r2SCAN run on hafnium manganese aluminum carbide (Hf₂Mn₄Al₃C₃) [C2/c] finished: per-atom electron population of the occupied C(2p) states = 3.4, occupied C 2p band center relative to the Fermi level = -4.38 eV
r2SCAN run on CaH2F4 [Fddd] finished: formation enthalpy = -2.81 eV/atom
r2SCAN-L run on Mg-Au-Al compound MgAu₈Al₂ [P1̄] finished: electronic density of states near the Fermi level (within about 0.4 eV) = 0.241 states/eV per atom
r2SCAN+SOC run on strontium manganese copper arsenide (SrMnCuAs₂) [I4̄m2] finished: spin magnetization μ₀M = 0.45 T
PBEsol run on hexagonal diamond Si [P63/mmc], +1.5% biaxial strain in the (10-10) plane finished: min. optical phonon freq. at Γ (imag. as negative) = 99.77 1/cm, directionally averaged lattice thermal conductivity κ_L at 300 K = 95.11 W/m·K, lattice contribution to the thermal conductivity normal to the c axis at 300 K = 98.75 W/m·K, c-axis lattice thermal conductivity at 300 K = 87.82 W/m·K, average lattice thermal conductivity of the isotopically pure crystal at 300 K = 99.59 W/m·K; vs experiment: unstrained Si (Fd-3m): thermal conductivity = 150 W/(m K) (bulk); unstrained Si (diamond, Fd-3m): thermal conductivity = 148 W/(m K); unstrained Si (fcc, Fd-3m): thermal conductivity = 148 W/(m K) (298 K)
r2SCAN with HSE06 band edges run on KNaNdO₅Ta [P4/nmm], Mn_{Ta}, at the chemical potential limit most favorable to the defect (remark: further charges may be stable) finished: defect formation energy of the -1 charge state for E_F at the valence band edge = 2.53 eV, defect formation energy of the -2 charge state for E_F at the valence band edge = 6.35 eV
HSE06 run on lutetium gallium oxide (LuGaO₃) [Imma] finished: computed energy band gap = 5.29 eV
r2SCAN run on Fe-Ni-Pt compound Fe₂NiPt₈ [C2/m] finished: worst-axis ρ_0λ = 18.9 ×10⁻¹⁶ Ω m², spin polarization P of the electric current = 31 %
r2SCAN run on Y-Ru-Ga compound Y₆Ru₅Ga [Immm] finished: Re ε_r at 633 nm wavelength = -4.4, absorptive part ε_2 of the complex permittivity for 633 nm light = 13
r2SCAN run on AsGePZn [Cc] finished: specific heat capacity at constant volume c_V (T = 298 K) = 0.370 J/g·K
r2SCAN run on Ag2ZnAlF7 [Imma] finished: pressure dependence ∂ν_i/∂P of the highest-frequency vibration = 10.1 cm-1/GPa, mode gamma of the highest-energy phonon = 1.42, lowest mode Grüneisen parameter γ_i, excluding modes below 50 cm-1 = -2.0, K_0 = 87 GPa
r2SCAN run on GeLi₃NaO₄ [I4₁/a] finished: one-dimensional rms displacement of Na atoms at 0 K = 0.073 Å, one-dimensional rms displacement of Li atoms at 0 K = 0.081 Å, one-dimensional rms displacement of Ge atoms at 0 K = 0.037 Å, one-dimensional rms displacement of O atoms at 0 K = 0.060 Å
r2SCAN with HSE06 band edges run on magnesium cadmium zinc oxide (Mg₂CdZnO₄) [I4̄2m], v_{Zn} (remark: further charges may be stable) finished: E_ZPL (electron capture, initial charge -1) = 0.73 eV, relaxation energy E_rel (electron capture, initial charge -1) = 0.74 eV, average vibrational quantum for electron capture by a centre of charge -1 = 54 meV, lower limit of the Huang-Rhys parameter for electron capture at q = -1 = 13.7, classical energy barrier to non-radiative electron capture by the defect in charge state -1 = 0.00 eV
HSE06+SOC run on Zn₀.₉₃₇₅Cd₀.₀₆₂₅S₀.₂₅Se₀.₇₅/AlP heterojunction, strained to GaAs₀.₅P₀.₅ (110) finished: valence band offset E_v(Zn₀.₉₃₇₅Cd₀.₀₆₂₅S₀.₂₅Se₀.₇₅) − E_v(AlP) = -0.0959 eV, computed E_g(Zn₀.₉₃₇₅Cd₀.₀₆₂₅S₀.₂₅Se₀.₇₅) = 2.42 eV, computed E_g(AlP) = 2.17 eV
r2SCAN+rVV10 run on Br₂I₄Pb₃ [R3̄m] finished: ab-plane hole mass = 2.6 m_e
PBEsol run on Sr2PdGe2 [C2/m], (010) surface, 8.8 Å film finished: electronic density of states near the Fermi level (within about 0.2 eV) = 0.484 states/eV per atom
r2SCAN run on Ca-Ag-Au compound CaAg₂Au₈ [C2/m] finished: imaginary dielectric function ε_2 (interband only) at 0.5 eV = 97, imaginary dielectric function ε_2 (interband only) at 0.75 eV = 65, imaginary dielectric function ε_2 (interband only) at 1 eV = 45, imaginary dielectric function ε_2 (interband only) at 1.25 eV = 30, imaginary dielectric function ε_2 (interband only) at 1.5 eV = 18, imaginary dielectric function ε_2 (interband only) at 2 eV = 7.5
r2SCAN run on Sr-Rh-Cu compound Sr₂Rh₅Cu₅ [Pmmm] finished: per-atom electron population of the occupied Rh(4d) states = 8.5, occupied Rh 4d band center relative to the Fermi level = -2.17 eV, per-atom electron population of the occupied Cu(3d) states = 9.7, occupied Cu 3d band center relative to the Fermi level = -2.75 eV
HSE06 run on barium platinum bismuth antimonide (BaPt₂BiSb) [P2₁/m] finished: computed band gap including spin-orbit coupling = 0.00 eV
r2SCAN run on B₂Ca₃Ni₆Si [R3̄m] finished: Re ε_r at 633 nm wavelength = -4.8, absorptive part ε_2 of the complex permittivity for 633 nm light = 12
r2SCAN+rVV10 run on gray antimony (Sb) finished: spectral width of the hyperbolic regime = 0.00 eV, average imaginary part of the interband relative permittivity (800–2500 nm) = 68
r2SCAN run on protactinium ruthenium silicide (Pa₂Ru₃Si) [R3̄m] finished: cell volume per atom = 17.1 Å³ per atom
r2SCAN run on ordered Mg₀.₇₅Hg₀.₂₅S [P4̄3m] (remark: signs depend on the cell's orientation) finished: Pockels tensor component r41 (electronic part) = -1.46 pm/V
r2SCAN shifted to the HSE06 gap run on lanthanum magnesium niobium nitride (LaMg₂NbN₄) [Pmn2₁] finished: optical absorption edge at 1 μm⁻¹ (direct transitions only) = 4.05 eV, computed absorption onset energy minus bandgap = 0.54 eV, optical absorption edge at 10 μm⁻¹ (direct transitions only) = 4.33 eV, direct absorption coefficient at 589 nm = 0.00 per μm, maximum theoretical PV efficiency for a 0.5-micrometer-thick absorber (direct absorption only) = 0.0 %
PBEsol run on Ga₄N₃P [Pm], at the lattice parameters of Al₄N₃P finished: min. optical phonon freq. at Γ (imag. as negative) = 74.02 1/cm
r2SCAN+rVV10 run on BrCl₅Sr₃ [C2/m] finished: electron DOS mass m_de = 0.45 m_e, effective density of states in the conduction band at 300 K = 7.6e+18 cm^-3, energy separation between the two lowest conduction bands = 0.45 eV, hole effective mass = 4.8 m_e, valence band DOS mass = 3.9 m_e, effective density of states at the valence band edge at 300 K = 2e+20 cm^-3
r2SCAN run on K2NiF4-type rubidium tetrafluorozincate finished: cell volume per atom = 16.7 Å³ per atom
r2SCAN run on calcite-type cadmium carbonate, at T = 600 K finished: phonon frequency at which cumulative κ_lat reaches 50% of the total = 63 1/cm, phonon frequency at which cumulative κ_lat reaches 90% of the total = 176 1/cm
r2SCAN run on tantalum gallium germanide (Ta₅GaGe₂) [I4/mcm] finished: imaginary dielectric function ε_2 (interband only) at 0.5 eV = 54, imaginary dielectric function ε_2 (interband only) at 0.75 eV = 38, imaginary dielectric function ε_2 (interband only) at 1 eV = 29, imaginary dielectric function ε_2 (interband only) at 1.25 eV = 27, imaginary dielectric function ε_2 (interband only) at 1.5 eV = 24, imaginary dielectric function ε_2 (interband only) at 2 eV = 23
r2SCAN run on silver hafnium vanadium oxide (AgHfVO₅) [C2/c] finished: computed energy band gap = 2.26 eV
r2SCAN run on wurtz-stannite Cu₂FeS₄Si finished: mean Bader atomic volume of copper = 13.5 Å^3, mean Bader atomic volume of iron = 13.1 Å^3, mean Bader atomic volume of silicon = 6.1 Å^3, mean Bader atomic volume of sulfur = 24.2 Å^3
HSE06 run on calcium orthovanadate [C2/m] finished: ion-clamped dielectric constant = 3.50, index of refraction = 1.87, birefringence Δn = 0.057, optical reflectivity at photon energies below E_g = 0.092, clamped-ion polarisability = 18.2 Å³ per formula unit; vs experiment: Ca3V2O8 (R3c): refractive index = 1.89 (single crystal)